Simulation summary

YbNbO4 (ytterbium orthoniobate) (space group I4_1/amd) by MACE-MPA-0 (machine-learned potential) => conventional cell volume 371.6 Å³, number of atoms in the cell 24
Ti2Ta5Mo (space group I4/mmm) by PBEsol => conventional cell volume 270.9 Å³, number of formula units Z 2, volume per atom 16.93 Å³
Hg2CdTe3 (space group Cc) by r2SCAN+rVV10 => conventional cell volume (24 atoms) 832.6 Å³
Au9InSn2 (space group P2) by r2SCAN => conventional cell volume (Z = 1) 226.8 Å³
CaIr2O5 (space group Pm) by r2SCAN => conventional cell volume 721.9 Å³, number of atoms in the cell 64
AgAsSe2 (space group P3m1) by PBEsol => conventional cell volume 104.4 Å³, number of formula units Z 1
PbBF4I (space group F-43m) by PBE => conventional cell volume 500.4 Å³, number of atoms in the cell 28
Sr2IrSi (space group Pnma) by r2SCAN => conventional cell volume 444.5 Å³, number of atoms in the cell 16, volume per atom 27.78 Å³
Pd2TiIn (space group Fm-3m) by revPBE+D3 => conventional cell volume 253.9 Å³, number of atoms in the cell 16
perovskite CaTcO3 by r2SCAN => conventional cell volume 231.8 Å³, number of atoms in the cell 20
InAlSe3 (space group Cc) by r2SCAN => conventional cell volume (20 atoms) 550.4 Å³, volume per atom 27.52 Å³
LaSc3 (space group P-6m2) by r2SCAN => conventional cell volume 111.1 Å³, number of formula units Z 1
Li2TaNbO6 (space group R3) by r2SCAN => conventional cell volume (hexagonal axes) 316.1 Å³, number of formula units Z 3
cubic rubidium germanium triiodide by CHGNet 0.3.0 (machine-learned potential) => conventional cell volume 215.7 Å³, number of formula units Z 1
GeHfO3 (space group Amm2) by MACE-MPA-0 (machine-learned potential) => conventional cell volume 142.4 Å³, number of atoms in the cell 10, volume per atom 14.24 Å³
CsK2Mn2F7 (space group I4/mmm) by PBE+U => conventional cell volume 414.0 Å³, number of atoms in the cell 24
CaLaCu2As2 (space group P-3m1) by PBEsol => conventional cell volume 120.4 Å³, number of formula units Z 1
AlCu (space group P-1) by PBE => conventional cell volume 142.0 Å³, number of atoms in the cell 10
V2NbB3 (space group P-3m1) by RPBE => conventional cell volume 65.06 Å³, number of atoms in the cell 6, volume per atom 10.84 Å³
Gd3CoSn (space group Pm-3m) by PBEsol => conventional cell volume (Z = 1) 129.0 Å³, volume per atom 25.81 Å³
TaNbVN3 (space group P-6) by PET-OMat-S (machine-learned potential) => conventional cell volume (6 atoms) 65.45 Å³, volume per atom 10.91 Å³
Sr2ZnPAs (space group Cmc2_1) by PET-OMat-S+D3(BJ) (machine-learned potential) => conventional cell volume 510.9 Å³, number of formula units Z 4
K5SbTe (space group P63/mmc) by HSE06+D3 => conventional cell volume 575.8 Å³, number of formula units Z 2, volume per atom 41.13 Å³
Li2RuZnP2 (space group P4/nmm) by r2SCAN => conventional cell volume 188.0 Å³, number of formula units Z 2, volume per atom 15.67 Å³